{"formula": "monolayer SnS2 stacked on monolayer ZrNBr", "xc": "r2SCAN+rVV10 with HSE06 band edges", "remark": "this method failed a lab check: barrier for holes", "valence band step from SnS2 to ZrNBr [eV]": 0.383}
{"formula": "monolayer Ca(OH)2 stacked on monolayer PtS2", "xc": "r2SCAN+rVV10 with HSE06 band edges", "remark": "this method failed a lab check: barrier for holes", "valence band step from Ca(OH)2 to PtS2 [eV]": -0.683}
{"formula": "monolayer MoTe2 stacked on monolayer PtSSe", "xc": "r2SCAN+rVV10 with HSE06 band edges", "remark": "this method failed a lab check: barrier for holes", "valence band step from MoTe2 to PtSSe [eV]": -0.861}
{"formula": "YOI on In2Se3-oct", "xc": "r2SCAN+rVV10 with HSE06 band edges", "remark": "this method failed a lab check: barrier for holes", "valence band step from YOI to In2Se3-oct [eV]": -0.0137}
{"formula": "phosphorene on TiNBr", "xc": "r2SCAN+rVV10 with HSE06 band edges", "remark": "unreliable, as it has next to no gap; this method failed a lab check: barrier for holes", "valence band step from phosphorene to TiNBr [eV]": -0.949}
{"formula": "monolayer WSe2 stacked on monolayer MoSe2", "xc": "r2SCAN+rVV10 with HSE06 band edges", "remark": "this method failed a lab check: barrier for holes", "valence band step from WSe2 to MoSe2 [eV]": -0.351}
{"formula": "monolayer ZrS3 stacked on monolayer phosphorene", "xc": "r2SCAN+rVV10 with HSE06 band edges", "remark": "this method failed a lab check: barrier for holes", "valence band step from ZrS3 to phosphorene [eV]": 1.247}
{"formula": "monolayer InSe stacked on monolayer PtSe2", "xc": "r2SCAN+rVV10 with HSE06 band edges", "remark": "this method failed a lab check: barrier for holes", "valence band step from InSe to PtSe2 [eV]": 0.596}